Calculated properties

cubic PrV₂Al₂₀(1 1 0) (Fd-3m), 1.5 Al (out of 5 Al) termination above half a plane of VAl, 2 Al, 3.5 Al (out of 5 Al) and PrVAl₅ | r2SCAN | γ_surf 1.29 J/m2
Ra2PtThO6 (Fm-3m) | r²SCAN shifted to the HSE06 gap | direct absorption edge (α = 10 μm⁻¹) 5.18 eV | direct-transition absorption coefficient α(589 nm) 0.00 per μm | photovoltaic efficiency limit of a 0.5 μm film from direct optical transitions 0.0 %
Hf6Os7Al16 (Fm-3m) | r2SCAN | CIE 1976 lightness 76 | CIE 1976 a* coordinate 2 | color parameter b* -2 | CIELAB chroma C* 3
BaNiIn6 (P4/mmm) | r2SCAN | formation enthalpy -0.35 eV atom⁻¹
monoclinic calcium acid pyrophosphate (CaH₂P₂O₇) (C2/c), C_O center, atomic position 4e: 0, 0.53, 0.25 | r²SCAN with HSE06 band edges (remark: further charges may be stable) | zero-phonon line energy E_ZPL for capture of an electron by the defect with charge 0 4.54 eV | structural relaxation energy after a defect of charge 0 captures an electron 2.46 eV | avg. phonon energy (e⁻ capture at q = 0) 80 meV | Huang–Rhys factor S (lower bound, electron capture, q = 0) 30.6 | luminescence peak if a centre of charge 0 captures an electron radiatively 2.09 eV
cubic Al₄Sb₃As (P-43m), V_As center | r²SCAN+rVV10 with HSE06 band edges (remark: further charges may be stable) | E(3+/+) - E_VBM 0.01 eV | E_CBM - E(3+/+) 1.41 eV | E(+/-) - E_VBM 0.69 eV | E_CBM - E(+/-) 0.73 eV
orthorhombic C₅H₅NO₅S (P2₁2₁2₁) | r²SCAN+rVV10 | average electron effective mass 7.80 m_e
Am3NbO7 (P-1) | r2SCAN | saturation magnetization 1.34 T